DFT results

Compound, Space group, System, Functional, CRTA Seebeck coefficient α at 300 K for 10¹⁹ cm⁻³ electron doping [μV K⁻¹], "m*_cond (10¹⁹ electrons/cm³, 300 K) [m_e]", n-type complexity factor Nv*K* at 300 K and n = 10¹⁹ cm⁻³, Maximum n-type power factor at 300 K (τ = 10 fs) [μW/(cm K²)], "n-type PF_max (best axis, 300 K, τ = 10 fs) [μW/(cm K²)]", n-type PF_best/PF_worst at 300 K and the optimal doping for the best axis
Bi3InTe6, R3m, "temperature: 300, bands: hse06, doping: 19", "Boltzmann transport at a constant relaxation time (r2SCAN's bands fitted to HSE06's, with spin-orbit coupling)", -94, 0.17, 1.1, 1.5, 4.9, 1.1